Simulation summary

## tetragonal SrAgMgF6 [P42nm, #102]
r2SCAN results
mass density: 4.19 g/cc

## hexagonal LaCeH2Te2 [P-6m2, #187]
r2SCAN results
energy above the convex hull: 16 meV atom⁻¹
energy of cohesion: 4.28 eV/atom
mass density: 6.56 g/cc